According to GGA-PBEsol, ReFe4Co4Ni [P4mm] has a reflectance (589 nm) of 63.70 % and a real part of the complex refractive index at 193 nm of 1.123.

At the rev-vdW-DF2 level, manganese ditelluride [No. 64] shows a reflectance (589 nm) of 48.41 %, a real part of the complex refractive index at 589 nm of 2.988, a k (589 nm) of 2.695, a real part of the complex refractive index at 193 nm of 1.666 and a k (193 nm) of 1.516.